Bi incorporated on the Al sublattice in L12 Pt3Al (1/8 substitution) was studied in DFT-r2SCAN, where its density of states within about 0.4 eV of the Fermi level equals 0.531 states/eV per atom.

Within r2SCAN+U, double perovskite Y2CoMnO6 is found to have a mean linear thermal expansion at 300 K of 8.0 ppm/K, a mean linear thermal expansion from 300 to 1000 K of 9.4 ppm/K, a fully quasi harmonic thermal expansion at 300 K of 8.3 ppm/K, a mean Gruneisen parameter at 300 K of 1.51, a thermal pressure at 300 K of 4.4 MPa/K and a zero point swelling of 0.73 % of volume.

Within DFT-HSE06, NaNbO2 [P63/mmc] is found to have a static dielectric constant of 10.5.

Sb incorporated on the Al sublattice (12-fold site) in ε-Fe5Al8 (1/16 substitution) was studied in DFT-HSE06, where its density of states within about 0.4 eV of the Fermi level equals 0.265 states/eV per atom, its spin polarisation near the Fermi level equals -0.12 % and its largest spin moment on one atom equals 2.620 μB.